Computed values

Sc5Mg2NiPd2 in P4/mbm by r²SCAN → n(Sc 3d) per atom summed over filled states 1.9, band center ε_3d − E_F of occupied Sc states -1.63 eV, n(Ni 3d) per atom summed over filled states 8.9, band center ε_3d − E_F of occupied Ni states -2.08 eV, n(Pd 4d) per atom summed over filled states 9.3, band center ε_4d − E_F of occupied Pd states -3.84 eV
EuSbO4 in P2_1/c by r²SCAN → n(Sb 5p) per atom summed over filled states 1.1, Sb 5p-band center vs. VBM (occupied states) -5.04 eV, n(O 2p) per atom summed over filled states 5.0, O 2p-band center vs. VBM (occupied states) -2.63 eV
Mg3Pd in Pmmn by r²SCAN → n(Pd 4d) per atom summed over filled states 9.7, band center ε_4d − E_F of occupied Pd states -3.17 eV
Sr2Mg3GaSn4 in P-4m2 by r²SCAN → n(Ga 4s) per atom summed over filled states 1.3, band center ε_4s − E_F of occupied Ga states -6.30 eV, n(Ga 4p) per atom summed over filled states 2.2, band center ε_4p − E_F of occupied Ga states -3.68 eV, n(Sn 5s) per atom summed over filled states 1.6, band center ε_5s − E_F of occupied Sn states -7.46 eV
MgPd3Pt2 in P2_1/m by r²SCAN → n(Pd 4d) per atom summed over filled states 9.4, band center ε_4d − E_F of occupied Pd states -2.64 eV, n(Pt 5d) per atom summed over filled states 9.1, band center ε_5d − E_F of occupied Pt states -3.03 eV
ScPdCuZn in F-43m by r²SCAN → n(Zn 3d) per atom summed over filled states 10, band center ε_3d − E_F of occupied Zn states -7.23 eV
Mn9Co7 in Pm-3m by r²SCAN → n(Mn 3d) per atom summed over filled states 5.7, band center ε_3d − E_F of occupied Mn states -2.33 eV, n(Co 3d) per atom summed over filled states 7.9, band center ε_3d − E_F of occupied Co states -1.80 eV
Ca3NpPu2N6 in C2/m by r²SCAN → n(Np 6d) per atom summed over filled states 1.8, band center ε_6d − E_F of occupied Np states -3.46 eV, n(Np 5f) per atom summed over filled states 3.7, band center ε_5f − E_F of occupied Np states -1.55 eV, n(Pu 6d) per atom summed over filled states 1.7, band center ε_6d − E_F of occupied Pu states -3.28 eV
Bi4O5Br2 in P2_1 by r²SCAN → n(Bi 6s) per atom summed over filled states 1.7, Bi 6s-band center vs. VBM (occupied states) -8.06 eV, n(Bi 6p) per atom summed over filled states 1.4, Bi 6p-band center vs. VBM (occupied states) -3.14 eV, n(O 2p) per atom summed over filled states 5.0, O 2p-band center vs. VBM (occupied states) -2.32 eV
SrAg2Ga in Pnma by r²SCAN → n(Ag 4d) per atom summed over filled states 9.8, band center ε_4d − E_F of occupied Ag states -5.17 eV, n(Ga 4s) per atom summed over filled states 1.5, band center ε_4s − E_F of occupied Ga states -6.43 eV, n(Ga 4p) per atom summed over filled states 3.0, band center ε_4p − E_F of occupied Ga states -2.25 eV
Tb2FeGa8 in P4/mmm by r²SCAN → n(Ga 4p) per atom summed over filled states 1.9, band center ε_4p − E_F of occupied Ga states -3.44 eV
AgSbO3 in Fd-3m by r²SCAN → n(Ag 4d) per atom summed over filled states 9.9, Ag 4d-band center vs. VBM (occupied states) -1.49 eV, n(Sb 5s) per atom summed over filled states 0.6, Sb 5s-band center vs. VBM (occupied states) -8.86 eV, n(Sb 5p) per atom summed over filled states 1.1, Sb 5p-band center vs. VBM (occupied states) -5.38 eV